[DFT (r2SCAN)] Ag₂BeCl₄ (No. 227): net magnetization = 0.00 μB/atom
[DFT-PBE] F₅KTi (No. 63): net magnetization = 0.00 μB/atom
[DFT (r2SCAN)] O₆Sb₂Zn (No. 136): net magnetization = 0.00 μB/atom
[DFT (r2SCAN)] CGaNbSc (No. 187): net magnetization = 0.00 μB/atom
[DFT (r2SCAN)] BBa₂BeLuO₆ (No. 160): net magnetization = 0.00 μB/atom
[r2SCAN+rVV10] Br₈Li₆Pd (No. 225): net magnetization = 0.00 μB/atom
[DFT-PBE] Bi₃Sc₃Zr₂ (No. 193): net magnetization = 0.00 μB/atom
[rev-vdW-DF2] Ag2CuRu (P3m1), on the lattice of Ag2CuAl (remark: doubtful): net magnetization = 0.17 μB/atom
[r2SCAN+rVV10] CsTl4F5 (I4): net magnetization = 0.00 μB/atom
[DFT (r2SCAN)] CCeGa₂Mn₂ (No. 123): net magnetization = 0.00 μB/atom
[r2SCAN+U] Co₂O₃Rb (No. 9): net magnetization = 0.17 μB/atom
[HSEsol] CaP (No. 189): net magnetization = 0.00 μB/atom
[DFT-PBE] Ta4Os3Cu (Im-3m): net magnetization = 0.00 μB/atom
[hybrid DFT (HSE06)] ClEu₂O₄Pa (No. 123): net magnetization = 1.75 μB/atom
[r2SCAN+rVV10] ordered TlI₀.₇₅Br₀.₂₅ (No. 229): net magnetization = 0.00 μB/atom
[DFT (r2SCAN)] NbO₆Rb₂V (No. 11): net magnetization = 0.00 μB/atom
[DFT-PBEsol] CuInPd₂ (No. 139): net magnetization = 0.00 μB/atom
[DFT (r2SCAN)] FeRhTi₂ (No. 225): net magnetization = 0.21 μB/atom
[DFT (r2SCAN)] H₂PdRb (No. 123): net magnetization = 0.00 μB/atom
[DFT-PBEsol] LaPt2Al2 (I4/mmm): net magnetization = 0.00 μB/atom
[DFT (r2SCAN)] AgBa₂O₈P₂ (No. 12): net magnetization = 0.00 μB/atom
[DFT (r2SCAN)] Ca₄Co₃H₁₉Mg₄ (No. 146): net magnetization = 0.00 μB/atom
[DFT (r2SCAN)] GaLiPt₂ (No. 225): net magnetization = 0.00 μB/atom
[r2SCAN+rVV10] H₂O₄PTl₃ (No. 146): net magnetization = 0.00 μB/atom